First-principles data

bcc Cr
functional: DFT-r2SCAN
ΔH<sub>f</sub>: 0.00 eV per atom

(-221) Mg<sub>4</sub>TiN<sub>4</sub> surface (space group P-1, No. 2), terminated by Mg<sub>4</sub>TiN<sub>4</sub> over Mg<sub>4</sub>TiN<sub>4</sub>
functional: DFT-r2SCAN
specific surface energy: 2.08 J/m2

TiMo<sub>3</sub>SSe<sub>7</sub> (space group Cm, No. 8), pressurized to 1 GPa
functional: r2SCAN+D3(BJ)
density of electronic states g(E) within roughly 0.4 eV on either side of the Fermi level: 0.311 states/eV per atom

Ca<sub>2</sub>ZnN (space group Cmcm, No. 63)
functional: DFT-r2SCAN
average volume per atom: 20.4 Å3/atom